DFT results

TiPtGa (space group P63/mmc) was studied in Meep, on r2SCAN, where its extinction ratio of the wire grid at 193 nm equals 18.7 dB and its TM transmittance of the wire-grid polarizer at 193 nm equals 29 %.
Within Meep, on r2SCAN, PdAuTe<sub>4</sub> (space group P2/m) is found to have an extinction ratio of the wire grid at 193 nm of 16.5 dB and a TM transmittance of the wire-grid polarizer at 193 nm of 26 %.
Ca<sub>2</sub>LuTaN<sub>4</sub> (space group P2/c) was studied in Meep, on r2SCAN with the gap of HSE06, where its extinction ratio of the wire grid at 193 nm equals 35.5 dB and its TM transmittance of the wire-grid polarizer at 193 nm equals 26 %.
Ni<sub>4</sub>Nb<sub>2</sub>O<sub>9</sub> (space group P3c1) was studied in Meep, on r2SCAN+U with the gap of HSE06, where its extinction ratio of the wire grid at 193 nm equals 43.9 dB and its TM transmittance of the wire-grid polarizer at 193 nm equals 27 %.
Li3Y2AlN4 (space group P-3m1) was studied in Meep, on r2SCAN with the gap of HSE06, where its extinction ratio of the wire grid at 193 nm equals 35.5 dB and its TM transmittance of the wire-grid polarizer at 193 nm equals 28 %.
Na<sub>3</sub>Se<sub>4</sub> (space group C2) (gap: HSE06, wavelength: 193, period: 100, width: 30, height: 150) was studied in Meep, on r2SCAN with the gap of HSE06, where its extinction ratio of the wire grid at 193 nm equals 26.3 dB and its TM transmittance of the wire-grid polarizer at 193 nm equals 30 %.